Computed values

1. Ce<sub>3</sub>Ga [Pm-3m]: r2SCAN (remark: has imaginary modes) most imaginary phonon frequency -26 cm-1, high-frequency edge of the phonon DOS 131 cm-1
2. Y<sub>2</sub>PtSe [R-3m]: r2SCAN avg. Bader charge (Y) 1.80 e, avg. Bader charge (Pt) -2.12 e, avg. Bader charge (Se) -1.49 e
3. Ti<sub>3</sub>Zn<sub>3</sub>N(100) [Fd-3m], terminated by a half layer of Ti over Ti: r2SCAN E<sub>vac</sub> − E<sub>F</sub> 3.6 eV
4. I-42d AgGaS2(101) on I-42d CuInS2(101): r²SCAN+rVV10 with HSE06 band edges (remark: not checked against measurements) valence-band offset (AgGaS<sub>2</sub> minus CuInS<sub>2</sub>) -0.54 eV, conduction-band offset (AgGaS<sub>2</sub> minus CuInS<sub>2</sub>) 0.54 eV
5. Ca<sub>3</sub>MoO<sub>6</sub> [R-3], tantalum incorporated on the molybdenum sublattice (site 2 of 2), substituted fraction x = 1/4: PBEsol total spin moment per cell 1 μ_B, maximum site-projected spin moment 0.095 μ_B
6. BaAuF6 [P-1]: r²SCAN shifted to the HSE06 gap long-wavelength limit of the optical refractive index n<sub>∞</sub> 1.80, ε<sub>∞</sub> 3.26, refractive index at 589 nm 1.91, double refraction at long wavelengths 0.183, Δn at 589 nm 0.340, optical absorption edge at 1 μm⁻¹ (direct transitions only) 2.65 eV
7. K3VO3S [P21/m], O on S's site, in the growth that favours it most: r²SCAN with HSE06 band edges E<sub>f</sub>(q = 0, E<sub>F</sub> = E<sub>VBM</sub>) 0.24 eV
8. CrFe<sub>2</sub>Si<sub>3</sub> [Cmmm]: PET-OMat-S (machine-learned potential) Hill shear modulus 61.95 GPa, isotropic Young's modulus in the Voigt–Reuss–Hill (VRH) scheme 162.7 GPa, Poisson's ratio (Voigt–Reuss–Hill average) 0.313, longitudinal acoustic velocity (polycrystalline average) 6.645 km/s, transverse acoustic velocity v<sub>T</sub> in polycrystalline form 3.467 km/s, elastic Debye temperature θ<sub>D</sub> 487.2 K
9. La<sub>3</sub>BiO<sub>6</sub> [R-3], neutral oxygen vacancy, Wyckoff site 18f, x = 0.03, y = 0.22, z = 0.4, O-rich chemical potential: r2SCAN ΔE<sub>f</sub> without atomic relaxation 5.76 eV, Δμ<sub>tot</sub> 0.0 μ_B
10. MgTaCo2 [Fm-3m]: r²SCAN with spin–orbit coupling cobalt orbital moment m<sub>orb</sub> for S ∥ c 0.063 μ_B, orbital moment of Co for a-axis magnetisation 0.058 μ_B
11. CaZn<sub>17</sub>Al [R3m]: r2SCAN hyperbolic bandwidth 0.00 eV, avg. Im ε<sub>inter</sub> for λ from 800 to 2500 nm 81
12. SrRhIrB2 [I-4m2]: r2SCAN product of resistivity and electron mean free path along the least favourable axis 101 ×10⁻¹⁶ Ω m²
13. SnB<sub>2</sub>TiO<sub>6</sub> [R-3], -0.8% biaxial strain parallel to (11-20): PBEsol softest optical mode frequency at q = 0 (negative if unstable) 35.99 cm-1, relative permittivity ε<sub>r</sub> (electronic contribution, averaged over directions) 5.984, zero-frequency electronic refractive index (directional average) 2.446
14. LaPdZn<sub>2</sub>Al [Imm2]: r2SCAN average atomic basin volume of lanthanum from Bader analysis 22.6 Å³, average atomic basin volume of palladium from Bader analysis 26.1 Å³, average atomic basin volume of zinc from Bader analysis 18.5 Å³, average atomic basin volume of aluminum from Bader analysis 12.8 Å³
15. Ta4Nb4Mo3 [C2/m]: r2SCAN DOS at the Fermi level 0.99 per eV per atom
16. NaCoHfS<sub>3</sub> [P2<sub>1</sub>/m]: r2SCAN cohesive energy with SOC 4.78 eV per atom